Simulation summary

the study of a defect in DD-RSH-CAM (with r2SCAN's lattice and size correction) gives interstitial oxygen in rutile SnO2 a DD-RSH-CAM donor transition level below the conduction band minimum of 2.23 eV and a min(ET − EV, EC − ET) for the deepest defect level in DD-RSH-CAM of 1.92 eV.

the study of a defect in DD-RSH-CAM (with r2SCAN+rVV10's lattice and size correction) predicts that a boron substitutional on carbon in magnesite (MgCO3) (#167) has a DD-RSH-CAM donor transition level below the conduction band minimum of 8.80 eV, a DD-RSH-CAM acceptor ionisation energy of the defect, measured from the valence band edge of 3.46 eV and a min(ET − EV, EC − ET) for the deepest defect level in DD-RSH-CAM of 3.46 eV.